Simulation summary

Calculations on Ge_Al, Ge_Ga or Ge_In at the In<sub>0.5</sub>Al<sub>0.5</sub>As/In<sub>0.5</sub>Ga<sub>0.5</sub>As(001) interface (1.44×10¹⁴ per cm²) with DFT (r2SCAN) yield an energy relative to the main interface site (in place of In, in the second atomic layer of In0.5Ga0.5As) of 0.02 eV, an energy relative to the main interface site (in place of Al, in the interior of In0.5Al0.5As) of 0.15 eV and an energy relative to the main interface site (in place of In, in the interior of In0.5Al0.5As) of 0.09 eV. With hybrid DFT (HSE06), we obtain for Ga_Si substitutional impurity at the CoSi<sub>2</sub>(001)∥Si(001) interface, sevenfold-coordinated variant (1.69×10¹⁴ per cm²) (remark: another sort of site lies lower; a nearly equal site gives another shift; the contact is strongly strained; an idealized interface; the same calculation in r2SCAN failed its lab check) an energy relative to the main interface site (in place of Si, in the interior of Si) of 0.71 eV, an energy relative to the main interface site (in place of Si, in the third atomic layer of Si) of 0.16 eV, an energy relative to the main interface site (in place of Si, in the second atomic layer of Si) of 0.00 eV, an energy relative to the main interface site (as an interstitial, in the interface) of -0.69 eV and an energy relative to the main interface site (in place of Si, in the interior of CoSi2) of 0.36 eV. Calculations on the Si<sub>0.5</sub>Ge<sub>0.5</sub>/Si(001) heterostructure with an interfacial Ge or Si atom replaced by Zn (1.69×10¹⁴ per cm²) with DFT (r2SCAN) (remark: the alloy is an ordered stand-in) yield an energy relative to the main interface site (in place of Si, in the interior of Si) of 0.43 eV, an energy relative to the main interface site (in place of Si, in the sixth atomic layer of Si) of 0.43 eV, an energy relative to the main interface site (in place of Si, in the third atomic layer of Si) of 0.37 eV, an energy relative to the main interface site (in place of Si, in the first atomic layer of Si) of 0.22 eV, an energy relative to the main interface site (in place of Si, in the first atomic layer of Si0.5Ge0.5) of 0.14 eV and an energy relative to the main interface site (in place of Ge, in the second atomic layer of Si0.5Ge0.5) of 0.10 eV.